hybrid DFT (HSE06) gives the orthorhombic B1 Ca1 O4 Sc1(1 1 0) surface (space group Pnma, orthorhombic) (half a plane of O termination above B, from the bulk band edges) a surface electron affinity (EA) of 0.36 eV.

hybrid DFT (HSE06) gives the (10-10) surface of CaAs (space group P-62m) (4.5 Å film) (remark: doubtful: this k-mesh is coarse for a metal) a surface ionization energy of 3.06 eV.

r2SCAN + spin-orbit coupling predicts that K2TlVSe4 (space group I-42m) has an energy separation between the VBM and the split-off band of 0.17 eV, a SOC-induced valence-band spin splitting of 0.00 meV, a valence-band spin-splitting coefficient α of 0.06 eV Å and a spin splitting of the conduction band of 0.00 meV.

DFT (r2SCAN) gives orthorhombic Ba1 Li1 N4 Pu2 (space group Cmcm, orthorhombic) an absolute value of eQV_zz/h at the barium nucleus of 59.3 MHz and a highest-frequency Ba NQR line of 30.5 MHz.

r2SCAN+U gives CoCrO4 (space group Cmcm) an n-type DOS effective mass of 4.9 mₑ, an effective DOS Nc (T = 300 K) of 2.7e+20 cm^-3, a CB1–CB2 separation within the CBM spin channel of 0.00 eV, an effective mass of holes of 2.3 mₑ, a hole DOS effective mass of 2.8 mₑ and a 300 K effective density of valence-band states NV of 1.2e+20 cm^-3.

DFT (r2SCAN) predicts that rhombohedral Ga1 O12 Rb2 Te3 (space group R3̄m, rhombohedral) has a Curie point Tc of 66 K, a mean-field estimate of the ordering temperature of 87 K, a Curie–Weiss temperature of 87 K and a spin wave (SW) bandwidth WSW of 432 meV.

r2SCAN+rVV10 gives orthorhombic Br1 O1 Sc1 (space group Pmmn, orthorhombic) an elastic stiffness constant C44 of 9.2 GPa, an elastic stiffness constant C55 of 14.3 GPa and an elastic stiffness constant C66 of 57.6 GPa.

r2SCAN+rVV10 with HSE06 band edges gives the point defect Ni_{In} in wurtzite InAs an acceptor level (0/-) above Ev of 0.26 eV and an acceptor level (0/-) below Ec of 0.21 eV.

PET-OMat-S (machine-learned potential) predicts that NaTbO2 (space group I41/amd) (-1% biaxial strain in the (001) plane) has an average volume per atom of 14.0 Å³ per atom.

r2SCAN+rVV10 predicts that tetragonal As2 Ba2 O1 Sr2 (space group I4/mmm, tetragonal) has an absolute value of eQV_zz/h at the strontium nucleus of 89.1 MHz, a highest-frequency Sr NQR line of 14.8 MHz, an As-site Vzz of -2.82 ×10²¹ V/m², an asymmetry parameter of the electric field gradient at As of 0.00, an absolute value of eQV_zz/h at the arsenic nucleus of 21.2 MHz and a highest-frequency As NQR line of 10.6 MHz.

hybrid DFT (HSE06) gives monoclinic Ga2 Li2 O5 Zn1 (space group Cm, monoclinic) a computed bandgap energy of 2.89 eV.

DFT (r2SCAN) predicts that cubic SrF2 (space group Fm-3m) (started as fluorite) has a computed bandgap energy of 7.60 eV.

r2SCAN+rVV10 gives Pm-3m ZrIr3(100) on Fd-3m Si(100) a shortest distance across the interface of 2.33 Å and an interface dipole (ID) of 0.15 eV.

hybrid DFT (HSE06) predicts that orthorhombic Cr1 Er3 S6 (space group Pnnm, orthorhombic) (remark: 4f levels left out) has a computed bandgap energy of 1.21 eV.

r2SCAN+rVV10 predicts that CsAcVS4 (space group P21/m) has an energy offset ΔE to the next same-spin valence band of 0.03 eV.

r2SCAN with HSE06 band edges gives the point defect Vac_{S} in kesterite-type Ag₂ZnGeS₄ (in the growth that favours it most) a midgap formation energy of 1.59 eV.